Simulation summary

Q: What does r²SCAN+rVV10 with HSE06 band edges give for the AuIn<sub>2</sub>(111)/1L-WSi<sub>2</sub>N<sub>4</sub> contact (remark: this method failed a lab check: a barrier's change between two contacts, against spectra)?
A: The electron barrier height is 0.862 eV and the hole barrier height is 1.832 eV.